* Pt4S3Se3Te2 (space group P3m1): rVV10 bulk modulus 47 GPa
* AgGeP (space group R3m): PET-OMAD-S (machine-learned potential) bulk modulus 62 GPa